Calculated properties

crystal & space group & method & epitaxial strain on germanium (001) at the optimal symmetry-conserving lattice match [%] & smallest commensurate supercell area on Ge(001) with at most 2% strain [Å²] & misfit strain ε on Ge(001) (optimal simple match with symmetry preserved) [%] & misfit strain for the best simple lattice match to Ge(001) [%] \\
\hline
Ca(BF4)2 & P4/nnc & DFT (r2SCAN) & 4.5 & 145 & 4.5 & 4.5 \\